Calculated properties

Li2SeO4 (space group R-3) was studied in r²SCAN, where its mean Bader charge (Li) equals 0.91 e, its mean Bader charge (Se) equals 3.02 e and its mean Bader charge (O) equals -1.21 e. KNiUS3 (space group Cmcm) was studied in r²SCAN, where its mean Bader charge (K) equals 0.84 e, its mean Bader charge (Ni) equals 0.40 e, its mean Bader charge (U) equals 2.03 e and its mean Bader charge (S) equals -1.09 e. Within r2SCAN+U+rVV10, manganese tetrafluoride (space group C2/c) is found to have a mean Bader charge (Mn) of 2.26 e and a mean Bader charge (F) of -0.57 e. Within r²SCAN, Zr2IrPt5 (space group Pbam) is found to have a mean Bader charge (Zr) of 1.94 e, a mean Bader charge (Ir) of -0.60 e and a mean Bader charge (Pt) of -0.66 e. C5H6N2OS (space group P21/c) was studied in r2SCAN+rVV10, where its mean Bader charge (C) equals 0.52 e, its mean Bader charge (H) equals 0.22 e, its mean Bader charge (O) equals -1.25 e, its mean Bader charge (N) equals -1.34 e and its mean Bader charge (S) equals 0.01 e. BaLaNpO6 (space group P-31c) was studied in r²SCAN, where its mean Bader charge (Ba) equals 1.68 e, its mean Bader charge (La) equals 2.16 e, its mean Bader charge (Np) equals 2.89 e and its mean Bader charge (O) equals -1.12 e. K4Y3PuSe8 (space group R-3m) was studied in r2SCAN+rVV10, where its mean Bader charge (K) equals 0.80 e, its mean Bader charge (Y) equals 1.98 e, its mean Bader charge (Pu) equals 1.74 e and its mean Bader charge (Se) equals -1.36 e. VRhPt2 (space group Amm2) was studied in r²SCAN, where its mean Bader charge (V) equals 1.39 e, its mean Bader charge (Rh) equals -0.23 e and its mean Bader charge (Pt) equals -0.58 e. Within r²SCAN, Ba3IrO6 (space group C2/m) is found to have a mean Bader charge (Ba) of 1.57 e, a mean Bader charge (Ir) of 2.29 e and a mean Bader charge (O) of -1.17 e. Within r²SCAN, Sc5TiPd6 (space group Immm) is found to have a mean Bader charge (Sc) of 1.60 e, a mean Bader charge (Ti) of 1.46 e and a mean Bader charge (Pd) of -1.58 e. Within r²SCAN, Sc2MoC3 (space group Pbam) is found to have a mean Bader charge (Sc) of 1.67 e, a mean Bader charge (Mo) of 1.14 e and a mean Bader charge (C) of -1.49 e. SrY5 (space group Amm2) was studied in r²SCAN, where its mean Bader charge (Sr) equals 0.92 e and its mean Bader charge (Y) equals -0.18 e. Within r²SCAN, sodium hexafluoroiridate(IV) (space group P42/mnm) is found to have a mean Bader charge (Na) of 0.91 e, a mean Bader charge (Ir) of 2.18 e and a mean Bader charge (F) of -0.67 e. Na6ZnO4 (space group P63mc) was studied in r²SCAN, where its mean Bader charge (Na) equals 0.84 e, its mean Bader charge (Zn) equals 1.10 e and its mean Bader charge (O) equals -1.53 e. Y3Au2Zn3 (space group Cmcm) was studied in r²SCAN, where its mean Bader charge (Y) equals 1.67 e, its mean Bader charge (Au) equals -1.62 e and its mean Bader charge (Zn) equals -0.59 e. Within r²SCAN, Y2ZnPtO6 (space group P21/c) is found to have a mean Bader charge (Y) of 2.25 e, a mean Bader charge (Zn) of 1.37 e, a mean Bader charge (Pt) of 1.51 e and a mean Bader charge (O) of -1.23 e. Within r²SCAN, SrRh2GaSn (space group P4/nmm) is found to have a mean Bader charge (Sr) of 1.41 e, a mean Bader charge (Rh) of -0.94 e, a mean Bader charge (Ga) of 0.28 e and a mean Bader charge (Sn) of 0.19 e. Within r2SCAN+rVV10, Fr2SnBi2 (space group Ibam) is found to have a mean Bader charge (Fr) of 0.71 e, a mean Bader charge (Sn) of 0.17 e and a mean Bader charge (Bi) of -0.79 e. Within r2SCAN+rVV10, ordered Cd0.75Zn0.25Cl2 (space group R-3m) is found to have a mean Bader charge (Cd) of 1.21 e, a mean Bader charge (Zn) of 1.23 e and a mean Bader charge (Cl) of -0.61 e. Bi2ThO4Se (space group P4/mmm) was studied in r²SCAN, where its mean Bader charge (Bi) equals 1.77 e, its mean Bader charge (Th) equals 2.79 e, its mean Bader charge (O) equals -1.32 e and its mean Bader charge (Se) equals -1.05 e. Within r2SCAN+rVV10, Cd3In2Se3S3 (space group R3) is found to have a mean Bader charge (Cd) of 0.81 e, a mean Bader charge (In) of 1.31 e, a mean Bader charge (Se) of -0.78 e and a mean Bader charge (S) of -0.91 e. Fr3PbHg2F9 (space group P-3m1) was studied in r²SCAN, where its mean Bader charge (Fr) equals 0.94 e, its mean Bader charge (Pb) equals 1.60 e, its mean Bader charge (Hg) equals 1.29 e and its mean Bader charge (F) equals -0.78 e. Within r²SCAN, Nb3Rh2Ir3 (space group Immm) is found to have a mean Bader charge (Nb) of 1.37 e, a mean Bader charge (Rh) of -0.47 e and a mean Bader charge (Ir) of -1.06 e. Fr3TlAs (space group Cmcm) was studied in r2SCAN+rVV10, where its mean Bader charge (Fr) equals 0.57 e, its mean Bader charge (Tl) equals -0.29 e and its mean Bader charge (As) equals -1.42 e.